wurtzite ZnS, uniaxial [112̄0] strain of +2.4% | r2SCAN meta-GGA | average strain perpendicular to the loading direction -0.718 %